DFT results

Within r²SCAN, cotunnite-type titanium dioxide is found to have a unit cell volume of 102.3 Å³, a number of atoms in the cell of 12 and a volume per atom of 8.529 Å³.
Within GGA-PBE, La2PbGeO6 in I4/m is found to have a unit cell volume of 292.7 Å³ and a number of formula units Z of 2.
C1 N2 Nb2 W1 in Cm was studied in SevenNet-l3i5 (machine-learned potential), where its unit cell volume equals 265.8 Å³, its number of formula units Z equals 4 and its volume per atom equals 11.08 Å³.
Within GGA-PBE, SrZrPd4Al4 in P4mm is found to have a unit cell volume of 188.2 Å³ and a number of atoms in the cell of 10.
Al1 Zn7 in Fm-3m was studied in r²SCAN, where its unit cell volume (Z = 4) equals 466.9 Å³ and its volume per atom equals 14.59 Å³.
Within LDA, Ir2 Si2 W1 in P-3m1 is found to have a unit cell volume of 72.21 Å³, a number of atoms in the cell of 5 and a volume per atom of 14.44 Å³.
Within r²SCAN, Al1 Sc1 Y1 in Cmcm is found to have a unit cell volume of 288.5 Å³ and a number of formula units Z of 4.
Ca2 O4 Pd1 in Cmmm was studied in WC, where its unit cell volume equals 198.9 Å³ and its number of atoms in the cell equals 14.
As2 Co1 Hf4 Ni1 in Pm was studied in r²SCAN, where its unit cell volume equals 136.6 Å³ and its number of formula units Z equals 1.
Within BEEF-vdW, CdSb-type zinc monoantimonide is found to have a unit cell volume of 418.4 Å³ and a number of formula units Z of 8.
Cu1 Na1 Se2 in P21/c was studied in r²SCAN, where its unit cell volume (16 atoms) equals 375.7 Å³.
Within r²SCAN, Au3 In2 in P-3m1 is found to have a unit cell volume (Z = 1) of 106.1 Å³.
In5 P2 Sb3 in Imm2 was studied in r²SCAN, where its unit cell volume equals 621.9 Å³ and its number of formula units Z equals 2.
C5 Mn2 V4 in R-3m was studied in r²SCAN, where its unit cell volume (hexagonal axes, Z = 3) equals 307.6 Å³.
Within GGA-PBEsol, Co1 Ir1 Ta1 in Pmma is found to have a unit cell volume (Z = 4) of 165.7 Å³.
Cr1 Nb4 Si3 in I4/mcm was studied in r²SCAN, where its unit cell volume equals 489.9 Å³, its number of formula units Z equals 4 and its volume per atom equals 15.31 Å³.
Al3 As1 P2 in P-4m2 was studied in GGA-PBEsol, where its unit cell volume equals 255.0 Å³, its number of formula units Z equals 2 and its volume per atom equals 21.25 Å³.
Within PBE+D3(BJ), WTiSSe3 in P3m1 is found to have a unit cell volume (Z = 1) of 118.4 Å³.
Within PET-OMat-S (machine-learned potential), Hf1 Ni4 Ti5 Zn2 in I4/mmm is found to have a unit cell volume of 351.5 Å³ and a number of formula units Z of 2.
Within r2SCAN+U, RbFeIO6 in C2 is found to have a unit cell volume of 288.7 Å³ and a number of formula units Z of 2.
Within GGA-PBEsol, zinc-blende BP in F-43m is found to have a unit cell volume (8 atoms) of 92.50 Å³ and a volume per atom of 11.56 Å³.
Within r2SCAN+D4, K2IBr in P4/mmm is found to have a unit cell volume of 139.8 Å³ and a number of atoms in the cell of 4.
Within r²SCAN, Cd4AsSe2I in Fmm2 is found to have a unit cell volume (32 atoms) of 997.5 Å³.
Within r²SCAN, alpha-lithium aluminum hydride is found to have a unit cell volume (24 atoms) of 269.5 Å³ and a volume per atom of 11.23 Å³.
F5 K2 O1 Sb1 in C2/m was studied in r2SCAN+rVV10, where its unit cell volume equals 545.4 Å³, its number of atoms in the cell equals 36 and its volume per atom equals 15.15 Å³.
Au1 Ca1 Pt2 Y2 in I4mm was studied in r²SCAN, where its unit cell volume (24 atoms) equals 525.3 Å³ and its volume per atom equals 21.89 Å³.
Within rev-vdW-DF2, α-tin selenide is found to have a unit cell volume of 218.8 Å³ and a number of formula units Z of 4.
Within r²SCAN, Be2 Mg1 Se5 Zn2 in R3m is found to have a unit cell volume (hexagonal axes, Z = 3) of 635.1 Å³ and a volume per atom of 21.17 Å³.
Ba2MgSeO6 in Fm-3m was studied in GGA-PBEsol, where its unit cell volume equals 498.7 Å³ and its number of atoms in the cell equals 40.
Cl6 Cs4 Zn1 in Im-3m was studied in GGA-PBEsol, where its unit cell volume (22 atoms) equals 881.1 Å³.
Within SCAN, Pb7 Se3 Te4 in R-3m is found to have a unit cell volume (hexagonal axes) of 1343 Å³, a number of formula units Z of 3 and a volume per atom of 31.97 Å³.
N5 Nb2 Ta2 Ti1 in P3m1 was studied in PET-OMAD-S (machine-learned potential), where its unit cell volume equals 104.4 Å³ and its number of formula units Z equals 1.